monoclinic AlSbO4 (space group #13), temperature: 300, carriers: electrons, doping: 19 / AMSET in r2SCAN with spin-orbit coupling / AMSET electron drift mobility at T = 300 K: 254 cm²/Vs / AMSET thermopower at n = 10¹⁹ cm⁻³ and T = 300 K: -137 uV/K